formula, symmetry, functional, result
Zn2AuMg3, Cmmm, r²SCAN, unscreened Drude plasma energy 8.21 eV; minimum unscreened plasma energy over polarizations 8.13 eV; ħω of the lowest plasmon 11.28 eV; localized surface plasmon resonance quality factor −ε1/ε2 at 633 nm 2.8; solar absorptivity of the opaque material 13 %; T_lum (film thickness 10 nm) 24 %
Li4AmAs2, R-3m, r²SCAN, unscreened Drude plasma energy 1.51 eV; minimum unscreened plasma energy over polarizations 1.30 eV; ħω of the lowest plasmon 13.57 eV; solar absorptivity of the opaque material 73 %; T_lum (film thickness 10 nm) 64 %; hyperbolic window width 0.00 eV
AuPd4, Immm, r²SCAN, unscreened Drude plasma energy 5.56 eV; minimum unscreened plasma energy over polarizations 5.27 eV; localized surface plasmon resonance quality factor −ε1/ε2 at 633 nm 0.79; solar absorptivity of the opaque material 27 %; T_lum (film thickness 10 nm) 25 %; hyperbolic window width 0.00 eV
Ga4Ag3Mg4, C2/m, r²SCAN, unscreened Drude plasma energy 6.50 eV; minimum unscreened plasma energy over polarizations 4.22 eV; ħω of the lowest plasmon 11.39 eV; localized surface plasmon resonance quality factor −ε1/ε2 at 633 nm 0.66; solar absorptivity of the opaque material 23 %; T_lum (film thickness 10 nm) 15 %
GaPt4La, Cmmm, r²SCAN, unscreened Drude plasma energy 4.34 eV; minimum unscreened plasma energy over polarizations 4.13 eV; ħω of the lowest plasmon 12.68 eV; localized surface plasmon resonance quality factor −ε1/ε2 at 633 nm 0.22; solar absorptivity of the opaque material 37 %; T_lum (film thickness 10 nm) 23 %
PdAgTe, P4/nmm, r²SCAN, unscreened Drude plasma energy 4.50 eV; minimum unscreened plasma energy over polarizations 4.34 eV; ħω of the lowest plasmon 1.71 eV; photon-energy span of the clear window above the plasmon 0.00 eV; solar absorptivity of the opaque material 51 %; T_lum (film thickness 10 nm) 56 %
Cu3Pt4, C2/m, r²SCAN, unscreened Drude plasma energy 4.47 eV; minimum unscreened plasma energy over polarizations 3.83 eV; localized surface plasmon resonance quality factor −ε1/ε2 at 633 nm 0.73; solar absorptivity of the opaque material 28 %; T_lum (film thickness 10 nm) 20 %; hyperbolic window width 0.00 eV
ZnIrZr, Cmcm, r²SCAN, unscreened Drude plasma energy 4.98 eV; minimum unscreened plasma energy over polarizations 3.56 eV; ħω of the lowest plasmon 14.55 eV; solar absorptivity of the opaque material 47 %; T_lum (film thickness 10 nm) 31 %; hyperbolic window width 0.00 eV